Simulation summary

Crystal	Symmetry	Functional	Result
HgBeS₂	I4̄2d	r2SCAN shifted to the HSE06 gap	refractive index at long wavelengths 2.53; electronic permittivity 6.41; refractive index at 589 nm 2.72; birefringence at long wavelengths 0.155; birefringence at 589 nm 0.183; onset of direct absorption at 1 per μm 2.62 eV
TlPuHF₆	P1	r2SCAN shifted to the HSE06 gap	refractive index at long wavelengths 1.62; electronic permittivity 2.61; refractive index at 589 nm 1.64; birefringence at long wavelengths 0.090; birefringence at 589 nm 0.099; Abbe number 30